DFT results

Nb4Zn3 intermetallic (P6/mmm) by LDA -> cell volume (7 atoms) 107.6 Å³, volume per atom 15.37 Å³
Ru4CoIr7 (C2) by GGA-PBEsol -> volume of the unit cell 324.2 Å³, number of formula units Z 2, volume per atom 13.51 Å³
Hf3Pd intermetallic (P4/mmm) by HSE12 -> volume of the conventional unit cell 81.22 Å³, number of formula units Z 1, volume per atom 20.31 Å³
LaMg intermetallic (Cmcm) by SG4 -> cell volume V (Z = 4) 239.3 Å³
TaAu3 intermetallic (P-6m2) by GGA-PBEsol -> cell volume (Z = 1) 68.67 Å³
zirconium carbide Zr9C (P6_3/mmc) by r²SCAN -> unit cell volume 433.6 Å³, number of formula units Z 2
LiSbSi2O6 (C2/c) by r2SCAN+rVV10 -> volume of the unit cell (Z = 4) 456.0 Å³, volume per atom 11.40 Å³
layered perovskite distrontium iridium tetroxide by r²SCAN -> cell volume (Z = 8) 777.3 Å³